First-principles data

SevenNet-0 (machine-learned potential) run on RbSb in P21/c finished: unit cell volume = 709.8 Å³, number of formula units Z = 8
PET-OMat-S (machine-learned potential) run on AgCeSi2 in Cmcm finished: unit cell volume = 310.2 Å³, number of formula units Z = 4
r2SCAN run on K4PtH6 in R-3m finished: unit cell volume (hexagonal axes) = 854.4 Å³, number of atoms in the cell = 33
r2SCAN run on InZnSiN3 in Cc finished: unit cell volume (Z = 4) = 284.3 Å³, volume per atom = 11.85 Å³
r2SCAN run on Co4Nb3B7 in Cmcm finished: unit cell volume (56 atoms) = 514.1 Å³
r2SCAN run on SnAuPdCa in F-43m finished: unit cell volume = 322.7 Å³, number of atoms in the cell = 16, volume per atom = 20.17 Å³
r2SCAN run on Ag4Hg4V3O16As in P2 finished: unit cell volume (28 atoms) = 404.9 Å³
r2SCAN run on gittinsite (ZrCaSi2O7) finished: unit cell volume (22 atoms) = 273.2 Å³